Simulation summary

- orthorhombic Sr2Ta2O7 (Cmcm): r2SCAN (remark: has imaginary modes) wavenumber of the most imaginary phonon mode -71 cm-1, frequency of the highest phonon mode 917 cm-1, ωLO,max at Γ 880 cm-1
- BaDyFe2O5 (Pmma): HSE06 (remark: 4f levels left out) calculated direct band gap 1.99 eV
- NdMgCu4 (F-43m): r2SCAN r2SCAN square-wire resistivity ρ (w = 8 nm, T = 300 K, any SOC correction included) 34.5 μΩ cm, r2SCAN Drude scattering time τ of electrons at 300 K, including any SOC correction 12.5 fs, r2SCAN Ziman electron-phonon resistivity at 77 K, SOC-corrected where applicable 3.60 μΩ cm, plasma energy ħω_p calculated with r2SCAN, including any SOC shift 4.43 eV, relative temperature coefficient of the electron-phonon resistivity, d(ln ρ)/dT, at 300 K 0.353 % per K, resistivity anisotropy ρ_max/ρ_min (r2SCAN, with any spin-orbit correction) 1.00
- tetragonal ZrNbIn (I4mm): PET-OMat-S (machine-learned potential) (remark: doubtful: the cell is unstable against strain in DFT) bulk modulus K 108 GPa
- trigonal TiSnNbO6 (P-31c): r2SCAN+U one-dimensional rms displacement of Ti atoms at 298 K 0.068 Å, one-dimensional rms displacement of Sn atoms at 298 K 0.061 Å, one-dimensional rms displacement of Nb atoms at 298 K 0.064 Å, one-dimensional rms displacement of O atoms at 298 K 0.074 Å
- trigonal PaTiI6 (P-31m): r2SCAN+U+rVV10 average Bader volume of Pa 22.2 Å³, average Bader volume of Ti 13.3 Å³, average Bader volume of I 48.8 Å³
- tetragonal Ti2Rh3 (I4/mmm): r2SCAN average interband ε₂ between 800 and 2500 nm 34
- cubic MgHf3N4 (Pm-3m), F interstitial: r2SCAN binding energy of a single interstitial F atom 0.42 eV, relaxation volume Ω_rel of an interstitial fluorine atom 10.3 Å³, M_tot(host cell + one F atom) − M_tot(host cell) 0.00 μ_B
- monoclinic BaCuCrSe3 (P2_1/m), at 600 K: r2SCAN third-order force as a percentage of the second-order force for classical thermal displacements 28, percentage contribution of four-phonon processes to the scattering of heat-carrying phonons 12, off-diagonal contribution to lattice thermal conductivity in percent 15
- orthorhombic YTiF6 (Immm): r2SCAN+U μ0M 0.082 T
- tetragonal Ir2HfAl (P4/mmm): r2SCAN (remark: metallic, and in good metals electrons carry most of the heat) B/G 2.14, longitudinal sound velocity 4.89 km/s, shear wave velocity 2.63 km/s, mean sound velocity vm 2.93 km/s, Debye temperature (ΘD) 352 K, minimal lattice thermal conductivity (k_min) 0.92 W/(m·K)
- monoclinic Tl2TiF6 (C2/m): r2SCAN formation energy from the elements -2.98 eV atom⁻¹
- monoclinic C6H5N3O3 (P2_1/c): HSE06 calculated direct band gap 3.81 eV, calculated band-gap energy (incl. SOC) 3.81 eV
- Sc4MgAu5 (P4/mmm): r2SCAN N_3d(EF) of Sc in states/(eV·Sc atom) 0.79, N_5d(EF) of Au in states/(eV·Au atom) 0.086
- InAlN2 (Pna21), N on In's site: HSE06 (+2/0) thermodynamic transition level above the valence band edge 1.18 eV, (+2/0) thermodynamic transition level below the conduction band edge 1.59 eV, acceptor ionization energy (0/-1) 2.53 eV, (0/-1) thermodynamic transition level below the conduction band edge 0.25 eV
- K2Pb3(CO3)3F2 (P63/mmc): r2SCAN+rVV10 E_exfol 37.6 meV/Å^2, E_exf per atom 48 meV per atom, single-layer ionization energy (IE) 5.42 eV, monolayer EA 1.53 eV
- triclinic Ba2Cu3F12 (P-1): r2SCAN shortest Cu–F distance 1.86 Å, shortest Ba–F distance 2.70 Å
- tetragonal LaSc2InN4 (I4/mmm), on the lattice of YSc2InN4: r2SCAN mean nearest-neighbour distance 2.282 Å, average La-site bond length (6 nearest neighbors) 2.363 Å
- orthorhombic RhAuZn4 (Immm): r2SCAN electronic density of states N(EF) with SO coupling 0.24 per eV per atom
- orthorhombic Y2Au (Pnma): PBEsol + SOC ρ(300 K) 100.0 μΩ cm
- cubic ordered Hg0.25Cd0.75S (P-43m): r2SCAN+rVV10 density ρ 5.50 g cm⁻³, decomposition energy (negative if stable) 15 meV per atom, cohesive energy of the solid 2.75 eV atom⁻¹
- CsReO4 (Pnma): r2SCAN (remark: without LO-TO splitting) highest-frequency Γ mode without LO–TO splitting 1001 cm-1
- monoclinic K2ZnP4O12 (Cc): r2SCAN frequency of the highest polar LO mode 1324 cm-1
- La3MgBi5 (P63/mcm), neutral Bi vacancy, site 4d at 1/3 2/3 0, Bi-rich: r2SCAN+rVV10 defect formation energy (no ionic relaxation) 1.23 eV